1. tetragonal In2CuZr (space group P4/mmm, No. 123): r²SCAN ε2^inter(0.5 eV) 20, ε2^inter(0.75 eV) 21, ε2^inter(1 eV) 21, ε2^inter(1.25 eV) 17, ε2^inter(1.5 eV) 14, ε2^inter(2 eV) 17
2. Ca6Zn5Si (space group Cmmm): r²SCAN ε2^inter(0.5 eV) 83, ε2^inter(0.75 eV) 33, ε2^inter(1 eV) 23, ε2^inter(1.25 eV) 16, ε2^inter(1.5 eV) 11, ε2^inter(2 eV) 9.6
3. tetragonal Co2CaSiB (space group I4mm, No. 107): r²SCAN ε2^inter(3 eV) 14, ε2^inter(5 eV) 7.2
4. monoclinic As2Te5 (space group C2/m, No. 12): r²SCAN+rVV10 ε2^inter(0.5 eV) 16, ε2^inter(0.75 eV) 21, ε2^inter(1 eV) 21, ε2^inter(1.25 eV) 24, ε2^inter(1.5 eV) 24, ε2^inter(2 eV) 24
5. monoclinic Ir2Ca2Ge2C (space group C2/m, No. 12): r²SCAN ε2^inter(3 eV) 12, ε2^inter(5 eV) 7.6
6. tetragonal CoMo2 (space group I4/mcm, No. 140): r²SCAN ε2^inter(0.5 eV) 84, ε2^inter(0.75 eV) 58, ε2^inter(1 eV) 50, ε2^inter(1.25 eV) 46, ε2^inter(1.5 eV) 44, ε2^inter(2 eV) 36
7. La3NiRh2In2Sn (space group Amm2): r²SCAN ε2^inter(0.5 eV) 65, ε2^inter(0.75 eV) 44, ε2^inter(1 eV) 28, ε2^inter(1.25 eV) 24, ε2^inter(1.5 eV) 26, ε2^inter(2 eV) 21
8. cubic AlAuNiTi (space group F-43m, No. 216): r²SCAN ε2^inter(0.5 eV) 33, ε2^inter(0.75 eV) 36, ε2^inter(1 eV) 30, ε2^inter(1.25 eV) 16, ε2^inter(1.5 eV) 12, ε2^inter(2 eV) 14
9. tetragonal CuRh2Y5 (space group I4/mcm, No. 140): r²SCAN ε2^inter(0.5 eV) 71, ε2^inter(0.75 eV) 50, ε2^inter(1 eV) 46, ε2^inter(1.25 eV) 30, ε2^inter(1.5 eV) 23, ε2^inter(2 eV) 18
10. orthorhombic ZnTi2 (space group Cmcm, No. 63): r²SCAN ε2^inter(3 eV) 12, ε2^inter(5 eV) 5.5
11. tetragonal Zn5Zr4Mg (space group P4/mmm, No. 123): r²SCAN ε2^inter(3 eV) 15, ε2^inter(5 eV) 7.4
12. MgNi6ZnN2 (space group Fm-3m): r²SCAN ε2^inter(3 eV) 13, ε2^inter(5 eV) 9.0
13. tetragonal AgRh4Sc5 (space group P4/mmm, No. 123): r²SCAN ε2^inter(3 eV) 6.7, ε2^inter(5 eV) 11
14. orthorhombic Al5Ga (space group Cmmm, No. 65): r²SCAN ε2^inter(3 eV) 6.9, ε2^inter(5 eV) 1.3
15. tetragonal PtZr4 (space group I4/m, No. 87): r²SCAN ε2^inter(3 eV) 13, ε2^inter(5 eV) 11
16. tetragonal AlGa4Au3Y2 (space group P-4m2, No. 115): r²SCAN ε2^inter(3 eV) 15, ε2^inter(5 eV) 7.0
17. tetragonal Zn2Pd4HfMg (space group P4/mmm, No. 123): r²SCAN ε2^inter(0.5 eV) 56, ε2^inter(0.75 eV) 31, ε2^inter(1 eV) 20, ε2^inter(1.25 eV) 12, ε2^inter(1.5 eV) 12, ε2^inter(2 eV) 12
18. rhombohedral Rh3SrSi7 (space group R-3c, No. 167): r²SCAN ε2^inter(0.5 eV) 33, ε2^inter(0.75 eV) 20, ε2^inter(1 eV) 14, ε2^inter(1.25 eV) 18, ε2^inter(1.5 eV) 22, ε2^inter(2 eV) 16
19. tetragonal AlIr5Mg2P2 (space group P4/mbm, No. 127): r²SCAN ε2^inter(0.5 eV) 56, ε2^inter(0.75 eV) 41, ε2^inter(1 eV) 23, ε2^inter(1.25 eV) 19, ε2^inter(1.5 eV) 13, ε2^inter(2 eV) 11
20. hexagonal AlNi4As3 (space group P-6m2, No. 187): r²SCAN ε2^inter(3 eV) 9.6, ε2^inter(5 eV) 9.1
21. tetragonal CuAg2GeSe4 (space group I-4, No. 82): r²SCAN ε2^inter(3 eV) 3.5, ε2^inter(5 eV) 6.9
22. Pd3CuS (space group P21): r²SCAN ε2^inter(0.5 eV) 57, ε2^inter(0.75 eV) 55, ε2^inter(1 eV) 47, ε2^inter(1.25 eV) 35, ε2^inter(1.5 eV) 28, ε2^inter(2 eV) 20
23. La4MgZn5 (space group P4/mmm): r²SCAN ε2^inter(0.5 eV) 92, ε2^inter(0.75 eV) 53, ε2^inter(1 eV) 45, ε2^inter(1.25 eV) 35, ε2^inter(1.5 eV) 32, ε2^inter(2 eV) 20
24. tetragonal NbZrGe2Sb2 (space group P4mm, No. 99): r²SCAN ε2^inter(3 eV) 24, ε2^inter(5 eV) 17